Computed values

According to r2SCAN+U, cubic Ca3FeScSi3O12 (space group #206) has a B_0 of 149 GPa.
At the DFT (PBEsol) level, monoclinic GeN3Cl (space group #11) shows a B_0 of 8 GPa.
According to r2SCAN+U, rhombohedral CaCrTi(PO4)3 (space group #161) has a B_0 of 140 GPa.
According to r2SCAN meta-GGA, Ca2Ni5B4 (space group C2/m) has a B_0 of 139 GPa.
At the r2SCAN meta-GGA level, cubic La2ZnSn (space group #225) shows a B_0 of 54 GPa.
According to r2SCAN+rVV10, LiBaMg11 (space group C2/m) has a B_0 of 33 GPa.
At the SevenNet-0 (machine-learned potential) level, cubic ScMnNi4 (space group #216) shows a B_0 of 158 GPa.
At the r2SCAN+rVV10 level, monoclinic InRuF6 (space group #12) shows a B_0 of 54 GPa.
According to r2SCAN meta-GGA, Ti4WRu3 (space group P4/mmm) has a B_0 of 222 GPa.
According to r2SCAN+U, Sr3Cr(BO3)3 (space group R-3) has a B_0 of 101 GPa.
At the PET-OMat-S (machine-learned potential) level, orthorhombic MoRu4Co3 (space group #35) shows a B_0 of 241 GPa.
According to r2SCAN+U, trigonal Rb3V3O8 (space group #164) has a B_0 of 61 GPa.
According to r2SCAN+U, monoclinic Ga2V2O7 (space group #15) has a B_0 of 131 GPa.
According to r2SCAN meta-GGA, cubic ScHf3N4 (space group #221) has a B_0 of 268 GPa.
At the PET-OMat-S (machine-learned potential) level, Co5Pd3 (space group R3m) shows a B_0 of 177 GPa.
According to MACE-MPA-0 (machine-learned potential), Pb3Cd2S3Te2 (space group R3m) has a B_0 of 48 GPa.